DFT results

When lanthanum lutetium oxide (Cmcm) is calculated with DFT-HSE06, the unit cell volume (Z = 4) is 286.6 Å³.

We ran DFT-PBEsol on Ca4TeS3 (Pm-3m) and found that its volume of the conventional unit cell is 198.7 Å³ and its number of formula units Z is 1.

We ran r2SCAN+rVV10 on Rb3BaGd2Lu2O7N (Cm) and found that its volume of the conventional unit cell (Z = 2) is 536.3 Å³.

When CuSr2S3 (Immm) is calculated with SevenNet-l3i5 (machine-learned potential), the unit cell volume is 289.1 Å³, the number of formula units Z is 2 and the volume per atom is 24.09 Å³.

When B2 RuHf (Pm-3m) is calculated with revTPSS, the unit cell volume (2 atoms) is 33.09 Å³.

We ran DFT-PBEsol on W3V5 (Cmmm) and found that its unit-cell volume (Z = 2) is 223.7 Å³.

We ran DFT-HSE06 on K3SbO4 (Imm2) and found that its volume of the conventional unit cell is 379.3 Å³, its number of atoms in the cell is 16 and its volume per atom is 23.71 Å³.

We ran r2SCAN+rVV10 on Bi2AgBa (P4/nmm) and found that its cell volume V (Z = 2) is 256.1 Å³.

When Ir4Cu3Si2 (P-3m1) is calculated with DFT-r2SCAN, the cell volume V is 114.2 Å³, the number of atoms in the cell is 9 and the volume per atom is 12.69 Å³.

We ran MACE-MPA-0 (machine-learned potential) on HgV (Pm-3m) (remark: not the ground state) and found that its volume of the unit cell (Z = 1) is 36.63 Å³ and its volume per atom is 18.32 Å³.

We ran r2SCAN+U+rVV10 on Mn2AgTl3Br9 (P-3m1) and found that its cell volume is 439.1 Å³ and its number of formula units Z is 1.

When YAg7Ga5 (Imm2) is calculated with DFT-r2SCAN, the volume of the conventional unit cell is 456.0 Å³ and the number of atoms in the cell is 26.